[DFT-r2SCAN] SrIrZn [#74]: E above hull = 76 meV atom⁻¹, energy of cohesion = 3.76 eV per atom, DOS at E_F = 0.56 per eV per atom, unrenormalised electronic heat capacity coefficient = 3.93 mJ/(mol K²), density ρ = 9.81 g/cc, spin-orbit-corrected formation energy per atom = -0.288 eV per atom
[PBEsol+DMFT] BaPd2Ga [#166], (0001) biaxial strain, ε = -1%: γ_el = 4.624 mJ/(mol K²)
[PBEsol+DMFT] Zr2NiAsP [#194]: γ_el = 2.020 mJ/(mol K²)
[DFT-r2SCAN] La2CuGa3 [#25]: E above hull = 29 meV atom⁻¹, energy of cohesion = 4.01 eV per atom, DOS at E_F = 0.81 per eV per atom, unrenormalised electronic heat capacity coefficient = 11.40 mJ/(mol K²), density ρ = 6.51 g/cc
[DFT-r2SCAN] Zn2SiO4 [Pbca]: vibrational entropy at 50 K = 9.1 J/(mol K), vibrational entropy at 100 K = 33.6 J/(mol K), vibrational entropy at 200 K = 84.7 J/(mol K), vibrational entropy at 298 K = 128.1 J/(mol K), vibrational entropy at 600 K = 227.5 J/(mol K), vibrational entropy at 1000 K = 310.1 J/(mol K); vs experimental value: Zn2SiO4 (R-3): standard entropy = 31.4 cal/(mol K) (single crystal, 298.15 K)
[r²SCAN+rVV10] Ag3NpBr8 [R-3m]: E above hull = 5 meV atom⁻¹, energy of cohesion = 3.09 eV per atom, DOS at E_F = 0.60 per eV per atom, unrenormalised electronic heat capacity coefficient = 17.0 mJ/(mol K²), density ρ = 5.73 g/cc, spin-orbit-corrected formation energy per atom = -0.892 eV per atom
[PBEsol+DMFT] Pd2P [#225], constrained to the Cu2P lattice: γ_el = 3.843 mJ/(mol K²)
[PET-OMAD-S (machine-learned potential)] PtAs2 [Pa-3]: lowest zone-centre optic mode frequency (negative when imaginary) = 99.82 cm^-1, linear CTE α_avg (300 K) = 7.770 ×10⁻⁶ K⁻¹, overall Grueneisen parameter (T = 300 K) = 1.531, heat capacity at constant pressure (300 K) = 70.50 J/(mol K), third-law entropy at 298.15 K = 92.64 J/(mol K)